Simulation summary

lithium tantalate (P-1, No. 2) | r2SCAN | conduction-band density-of-states effective mass: 10 m_0 | effective conduction band density of states (300 K): 8.3e+20 per cm³ | energy of the next conduction band above the lowest one: 0.32 eV | hole effective mass: 2.0 m_0 | m*<sub>DOS</sub>,h: 5.0 m_0 | effective density of states in the valence band at 300 K: 2.8e+20 per cm³